crystal  symmetry  method  result
tetragonal Na2SrPuF8  I-4m2  r²SCAN+U  E_above_hull 1 meV per atom; crystal density 5.14 g/cm^3
monoclinic Sc6Cu2O  P21/c  DFT-r2SCAN  cell volume per atom 18 Å³ per atom